DFT results

Crystal	Space group	Theory	Result
Cr1 F6 Mn1 Rb1	No. 74	PBE+U	unit cell volume 606.6 Å³; number of formula units Z 4; volume per atom 16.85 Å³
Cs3AuSe2	R-3c	r2SCAN+rVV10	cell volume (hexagonal axes) 1553 Å³; number of atoms in the cell 36; volume per atom 43.14 Å³
Ga1 In1 N2	No. 160	PET-OMAD-S (machine-learned potential)	unit cell volume (hexagonal axes) 161.2 Å³; number of formula units Z 3
Al1 B1 Ga2 N4	No. 160	r2SCAN+SOC	unit cell volume (hexagonal axes, 24 atoms) 235.0 Å³
Ca2 O8 Sn3	No. 12	DFT-r2SCAN	cell volume (26 atoms) 326.6 Å³; volume per atom 12.56 Å³
InGa2AlSb4	Amm2	DFT-PBEsol	volume of the unit cell 482.6 Å³; number of formula units Z 2
Al5 As5 Ga1 P1	No. 8	PET-OMat-S (machine-learned potential)	unit cell volume 443.7 Å³; number of atoms in the cell 24
ZrGeO4	I41/a	MACE-MPA-0+D3(BJ) (machine-learned potential)	unit cell volume 256.7 Å³; number of formula units Z 4; volume per atom 10.70 Å³
Hf1 Te2	No. 164	r2SCAN+rVV10	cell volume 92.42 Å³; number of formula units Z 1
2H-NbS2	-	DFT (LDA)	cell volume 109.6 Å³; number of atoms in the cell 6; volume per atom 18.27 Å³
Cl6 Li2 Te1	No. 162	HSE06+D3	conventional cell volume (Z = 1) 215.9 Å³; volume per atom 23.99 Å³
Pd1 Rb2 S4 Se2	No. 84	r2SCAN+rVV10	volume of the conventional unit cell 478.6 Å³; number of formula units Z 2
Ga1 Ge1 V4	No. 123	SevenNet-l3i5 (machine-learned potential)	unit cell volume 83.42 Å³; number of formula units Z 1
Mg2 O7 V2	No. 12	r2SCAN+U	cell volume 264.9 Å³; number of formula units Z 2
C3 Si2 Ta1	No. 156	DFT-r2SCAN	unit cell volume 139.4 Å³; number of formula units Z 2; volume per atom 11.62 Å³
Ge3 Si1	No. 156	DFT-PBEsol	volume of the conventional unit cell 177.3 Å³; number of atoms in the cell 8